cubic perovskite BaRuO3 by RPBE => magnetic moment 2.12 μB per formula unit
HfTi2SiC2 (space group P6_3/mmc) by DFT-r2SCAN => net magnetic moment 0.00 μB per formula unit
β1-K2UF6 by DFT-PBEsol (remark: other calculations of this phase find no net moment) => net moment per formula unit 2.00 μB
K2SrWO5 (space group Cmcm) by DFT-r2SCAN => total magnetic moment 0.00 μB/formula unit
Fe3CrO6 (space group R3) by r²SCAN+U => net moment per formula unit 2.0 μB
LaTiGe (space group P4/nmm) by DFT-PBEsol (remark: doubtful) => total spin moment 0.13 μB/formula unit
Co5Pd4Ni (space group P3m1) by MS-B86bl (remark: another spin order may be lower) => magnetic moment per formula unit 11.43 μB
VO(PO4) (space group P-1) by r²SCAN+rVV10 => net moment 0.00 μB/formula unit
CaFeMoSb2(PO4)6 (space group R3) by r²SCAN+U => net magnetic moment per formula unit 2.00 μB
CoPd (space group Pm-3m) by rSCAN (remark: other calculations of this phase find no net moment) => magnetic moment 2.39 μB per formula unit
V2CSe2 (space group P-3m1) by r²SCAN+rVV10 => magnetic moment per formula unit 0.00 μB
TaNbFe (space group Ima2) by DFT-r2SCAN => total magnetic moment per formula unit 0.00 μB
Ca2Co3Zn (space group R-3m) by DFT-HSE06 (remark: another spin order may be lower) => net moment 5.03 μB per formula unit
Nb2Ni2RuSi4 (space group Cmce) by DFT-PBE => magnetic moment per formula unit 0.00 μB
TlAgMg3Te5 (space group P1) by r²SCAN+rVV10 => magnetic moment per formula unit 0.00 μB
Mg3Os2P2 (space group Cmcm) by DFT-r2SCAN => net moment 0.00 μB per formula unit
Zr3VCN3 (space group P4/mmm) by DFT-PBEsol (remark: not the ground state) => net magnetic moment 1.14 μB/formula unit
ErFe3N4 (space group Cmc2_1) by DFT-r2SCAN (remark: 4f moments left out) => total magnetic moment per formula unit 0.00 μB
TaTl3Po4 (space group I-43m) by r²SCAN+rVV10 => total spin moment per formula unit 0.00 μB
BiPtTe (space group P3m1) by DFT-r2SCAN => total spin moment 0.00 μB per formula unit
Nd2NiIrC4 (space group Pmm2) by DFT-r2SCAN (remark: 4f moments left out) => total spin moment per formula unit 0.00 μB
CrFeCoGe (space group I-4m2) by DFT-r2SCAN => total magnetic moment 0.00 μB/formula unit
half-Heusler TiNiGe (space group F-43m) by DFT-r2SCAN => total spin moment per formula unit 0.00 μB
FeSeBr7 (space group Pc) by r²SCAN+rVV10 => net magnetic moment per formula unit 0.00 μB
CsK2SiF7 (space group P4/mbm) by r²SCAN+rVV10 => net moment 0.00 μB per formula unit
La3Ni2Ge2As (space group R-3m) by DFT-r2SCAN (remark: the magnetic order is undecided) => total magnetic moment 0.6 μB per formula unit
Co5Pd3 (space group R3m) by DFT-r2SCAN (remark: another spin order may be lower) => net moment per formula unit 10.50 μB
Na2PdF4 (space group P21/c) by r²SCAN+rVV10 => magnetic moment 0.00 μB per formula unit
Sc3BeC2H2F (space group P6_3mc) by DFT-r2SCAN => net magnetic moment 0.00 μB/formula unit
Ru3Ni7 (space group C2/m) by DFT-r2SCAN (remark: another spin order may be lower) => net magnetic moment 9.67 μB/formula unit
Mo2Co3Ni (space group P-6m2) by DFT-r2SCAN (remark: another spin order may be lower) => net magnetic moment 4.75 μB/formula unit
Ag4FeNi3O8 (space group C2/m) by PBE+U (remark: another spin order may be lower) => total magnetic moment per formula unit 3.25 μB